NdO<sub>9</sub>Ta<sub>3</sub> in P2<sub>1</sub>/m by r2SCAN meta-GGA -> density 8.24 g/cm³, energy above competing phases -5 meV/atom
BiU in R-3m by r2SCAN+rVV10 -> plasma frequency 1.86 eV, rms Fermi velocity 4.90 ×10⁵ m/s, resistivity times mean free path 72.2 ×10⁻¹⁶ Ω m², lowest plasma frequency 1.66 eV, highest plasma frequency 1.94 eV, resistivity times mean free path along best axis 66.1 ×10⁻¹⁶ Ω m²
C34H30N4O12 in P-1 by r2SCAN+rVV10 -> mean Bader basin volume (C) 9.5 Å³, mean Bader basin volume (H) 4.5 Å³, mean Bader basin volume (O) 18.0 Å³, mean Bader basin volume (N) 14.4 Å³
Se<sub>4</sub>SiZn<sub>2</sub> in I-42m, electrons as charge carriers by HSE06+SOC -> highest power factor over relaxation time (with a coefficient of at least 100 microvolt per K, 300 K) 2.0 ×10¹⁰ W/(m K² s), highest power factor over relaxation time (with a coefficient of at least 100 microvolt per K, 600 K) 5.7 ×10¹⁰ W/(m K² s)
Pt2Zn2Si in P-3m1 by DFT (PBEsol) -> density of states within about 0.2 eV of the Fermi level 0.306 states/eV per atom, shear modulus (Hill average) 46.83 GPa, Young's modulus (Hill average) 128.6 GPa, elastic constant C11 227.8 GPa, elastic constant C12 144.2 GPa, elastic constant C13 141.9 GPa
CsSe<sub>3</sub>TbZn in Cmcm by r2SCAN+rVV10 shifted to the HSE06 gap -> refractive index at long wavelengths 2.30, electronic permittivity 5.29, refractive index at 589 nm 2.43, birefringence at long wavelengths 0.118, birefringence at 589 nm 0.151, Abbe number 13
Cr<sub>2</sub>Cs<sub>3</sub>O<sub>8</sub>Rb in P-3m1 by r2SCAN meta-GGA -> hole mass (in the ab plane) 14 m_e, hole mass (along c) 6.4 m_e
Ir<sub>2</sub>MgY<sub>2</sub> in Immm, under 1.5 GPa pressure by HSE06 hybrid DFT -> lowest optical phonon at the zone centre (negative if imaginary) 97.80 cm⁻¹